[r²SCAN] tetragonal Hf2TiAlC (space group #123): magnetic moment per formula unit = 0.00 μB